{"formula": "As₂S₂Se", "sg": "#166", "xc": "PET-OMat-S+D3(BJ) (machine-learned potential)", "V/N [Å^3/atom]": 21.0}
{"formula": "LuHfTiRu₃", "sg": "#156", "xc": "r²SCAN", "V/N [Å^3/atom]": 16.4}
{"formula": "Sn2I3Cl", "sg": "C2/m", "xc": "r2SCAN+rVV10", "computed lowest direct bandgap [eV]": 2.28, "computed Eg (with SOC) [eV]": 2.08}
{"formula": "BaGa(BO₃)F₂", "sg": "#176", "case": "F vacancy (V_F)", "xc": "HSE", "charge-state transition level (-1/+1) referenced to the VBM [eV]": 5.12, "charge-state transition level (-1/+1) under the CBM [eV]": 2.09}
{"formula": "L12 TiAl3", "sg": "Pm-3m", "xc": "r²SCAN", "phonon energy at 50% accumulation of the 77 K electrical resistivity [meV]": 24}
{"formula": "Na₄Sc₃US₈", "sg": "#166", "xc": "r²SCAN", "shortest Sc–S bond length [angstrom]": 2.62, "shortest U–S bond length [angstrom]": 2.74, "shortest Na–S bond length [angstrom]": 2.80}
{"formula": "CsCl-type barium selenide", "xc": "r2SCAN+rVV10", "shear modulus [GPa]": 23.2, "modulus of elasticity in tension [GPa]": 59.4, "Poisson's ratio (μ)": 0.28, "ρ [g/cm^3]": 5.82, "bulk modulus B [GPa]": 45.4, "AU": 2.5, "experimental value": "BaSe (B1, Fm-3m): density = 5.02 g/cm³; BaSe (rock-salt, Fm-3m): bulk modulus = 36 GPa"}
{"formula": "1T-niobium diselenide", "xc": "PBEsol+DMFT", "largest paramagnetic-state d-shell local moment at long times [Bohr magnetons]": 0.157, "largest instantaneous d-electron local moment [Bohr magnetons]": 1.706, "mass enhancement m*/m": 1.124}
{"formula": "wurtzite MgSe", "sg": "P63mc", "xc": "r2SCAN+rVV10 and r2SCAN", "electron Fröhlich coupling constant": 0.711, "polaron binding energy for electrons [meV]": 31, "polaron effective mass m*p (electron) [mₑ]": 0.24, "Frohlich coupling strength for holes": 1.68, "h⁺ polaron binding energy [meV]": 74, "hole-polaron mass m_pol [mₑ]": 1.7}
{"formula": "Mg₄NF₅", "sg": "#12", "case": "at 300 kelvin", "xc": "r²SCAN", "κph [W/m-K]": 2.7, "isotope-pure lattice thermal conductivity (LTC) [W/m-K]": 2.7, "lattice thermal conductivity at a grain size of 100 nm [W/m-K]": 2.4, "thermal diffusivity of the lattice [mm²/s]": 0.90, "volumetric heat capacity at constant volume [MJ/(m³ K)]": 2.96, "anharmonic phonon linewidth as a percentage of phonon frequency (weighted by heat capacity)": 7.2}
{"formula": "barium metasilicate (BaSiO₃)", "sg": "#15", "case": "mobile electrons", "xc": "HSE06 + spin-orbit coupling", "thermopower S with 1e+18 carriers/cm³ at room temperature [μV K⁻¹]": -396, "thermopower S with 1e+19 carriers/cm³ at room temperature [μV K⁻¹]": -206, "thermopower S with 1e+20 carriers/cm³ at room temperature [μV K⁻¹]": -65}
{"formula": "AgAuF3", "sg": "Pmmn", "xc": "r²SCAN", "electron DOS effective mass [mₑ]": 1.8, "effective density of states in the conduction band at room temperature [per cm³]": 6.2e+19, "E(next same-spin CB) − E(lowest CB) [eV]": 0.00, "hole mass [mₑ]": 0.35, "hole DOS mass mdh [mₑ]": 3.7, "NV (300 K) [per cm³]": 1.8e+20}
{"formula": "Sr3In3Al2", "sg": "Cmcm", "xc": "r²SCAN", "Im ε_inter at ħω = 0.5 eV": 27, "Im ε_inter at ħω = 0.75 eV": 24, "Im ε_inter at ħω = 1 eV": 22, "Im ε_inter at ħω = 1.25 eV": 24, "Im ε_inter at ħω = 1.5 eV": 25, "Im ε_inter at ħω = 2 eV": 23}
{"formula": "La₂Mg₁₂Ag₇", "sg": "#174", "xc": "r²SCAN", "remark": "metallic, and in good metals electrons carry most of the heat", "Pugh's ratio B/G": 3.94, "longitudinal elastic wave velocity (vl) [km s⁻¹]": 3.90, "transverse wave speed cT [km s⁻¹]": 1.70, "Debye-averaged speed of sound [km s⁻¹]": 1.92, "Debye temperature θD [K]": 203, "minimum lattice thermal conductivity κ_min [W/m-K]": 0.51}
{"formula": "B2 ScIr", "sg": "#221", "xc": "PBEsol + spin-orbit coupling", "EPC constant λ": 0.04, "relative contribution of the three lowest phonon branches to λ [%]": 60, "superconducting transition temperature [K]": 0.00, "anisotropic superconducting transition temperature [K]": 0.00, "electronic specific heat coefficient γ including electron-phonon enhancement [mJ/(K² mol of formula units)]": 0.89, "DOS at EF summed over both spin channels [per eV per atom]": 0.18}
{"formula": "TiWB2", "sg": "Amm2", "xc": "GGA-PBEsol", "computed energy band gap [eV]": 0.00}
{"formula": "Mg₆In₂N", "sg": "#123", "xc": "r²SCAN", "average Bader volume per Mg atom [Å3]": 7.5, "average Bader volume per In atom [Å3]": 52.1, "average Bader volume per N atom [Å3]": 22.2}
{"formula": "BaMg2AgSi", "sg": "I4mm", "xc": "r²SCAN", "V/N [Å^3/atom]": 25.2}
{"formula": "BaAu₂SiS₄", "sg": "#23", "xc": "HSE06 + spin-orbit coupling", "intrinsic thermopower at 900 K [μV K⁻¹]": -139}
{"formula": "Y6AuTe3Se2", "sg": "C2/m", "xc": "r2SCAN+rVV10", "Im ε_inter at ħω = 3 eV": 4.6, "Im ε_inter at ħω = 5 eV": 8.2}
{"formula": "Sc₃MgC", "sg": "#194", "xc": "r²SCAN", "CIELAB lightness L*": 73, "a* value": 0.00, "CIE 1976 b* coordinate": 8, "CIELAB chroma C*": 8}
{"formula": "Cs₅AgCl₄", "sg": "#139", "case": "uniaxial strain ∥ [001]: +0.8%", "xc": "HSE", "cell parameter a [angstrom]": 5.065, "c-axis length [angstrom]": 36.18, "ρ [g/cm^3]": 3.271, "average nearest-neighbour interatomic distance [angstrom]": 3.525, "minimum distance from Ag to its nearest neighbors [angstrom]": 3.582, "maximum first-shell Ag–neighbour separation r_max [angstrom]": 3.812}
{"formula": "Rb2CdF2I2", "sg": "I4/mmm", "xc": "r²SCAN", "electron effective mass [mₑ]": 0.43}
{"formula": "LiOsWO6", "sg": "P42nm", "xc": "r²SCAN", "energy above hull (E_hull) [meV/atom]": 38, "atomization energy per atom [eV atom⁻¹]": 5.70, "ρ [g/cm^3]": 8.10, "formation energy E_f calculated with spin–orbit coupling (SOC) [eV atom⁻¹]": -1.840}